Simulation summary

r2SCAN predicts that La5Pd5Cu2 (C2/m) has an electrons per atom (filled shells, Cu 3d) of 9.7 and a band centre from the Fermi level (filled shells, Cu 3d) of -3.11 eV.
r²SCAN+rVV10 gives C30H22Br8Cd2N4O12 (P-1) an electrons per atom (filled shells, N 2p) of 3.5, a band centre from the valence band top (filled shells, N 2p) of -5.00 eV, an electrons per atom (filled shells, H 1s) of 0.6, a band centre from the valence band top (filled shells, H 1s) of -6.23 eV, an electrons per atom (filled shells, Cd 4d) of 10 and a band centre from the valence band top (filled shells, Cd 4d) of -6.55 eV.
r²SCAN+U gives PuPoO4 (I41/amd) an electrons per atom (filled shells, O 2p) of 4.8 and a band centre from the valence band top (filled shells, O 2p) of -3.00 eV.
r²SCAN+U predicts that AgCu(SO4)2 (R-3) has an electrons per atom (filled shells, Ag 4d) of 9.9, a band centre from the valence band top (filled shells, Ag 4d) of -0.90 eV, an electrons per atom (filled shells, Cu 3d) of 9.0, a band centre from the valence band top (filled shells, Cu 3d) of -4.89 eV, an electrons per atom (filled shells, S 3p) of 1.2 and a band centre from the valence band top (filled shells, S 3p) of -6.55 eV.
r2SCAN predicts that Rh2Zn5 (R-3m) has an electrons per atom (filled shells, Rh 4d) of 8.9, a band centre from the Fermi level (filled shells, Rh 4d) of -2.45 eV, an electrons per atom (filled shells, Zn 3d) of 10 and a band centre from the Fermi level (filled shells, Zn 3d) of -7.50 eV.
r²SCAN+rVV10 gives CsHg2AuCl8 (P-1) an electrons per atom (filled shells, Cl 3p) of 5.5 and a band centre from the valence band top (filled shells, Cl 3p) of -1.63 eV.
r2SCAN predicts that Li4Ir2GaSi (P-4m2) has an electrons per atom (filled shells, Ir 5d) of 8.4, a band centre from the Fermi level (filled shells, Ir 5d) of -2.69 eV, an electrons per atom (filled shells, Ga 4s) of 1.3, a band centre from the Fermi level (filled shells, Ga 4s) of -7.14 eV, an electrons per atom (filled shells, Ga 4p) of 2.5 and a band centre from the Fermi level (filled shells, Ga 4p) of -3.18 eV.
r2SCAN gives La2In3Sn3 (Pmmm) an electrons per atom (filled shells, In 5p) of 1.8, a band centre from the Fermi level (filled shells, In 5p) of -2.84 eV, an electrons per atom (filled shells, Sn 5s) of 1.4, a band centre from the Fermi level (filled shells, Sn 5s) of -6.98 eV, an electrons per atom (filled shells, Sn 5p) of 2.4 and a band centre from the Fermi level (filled shells, Sn 5p) of -2.48 eV.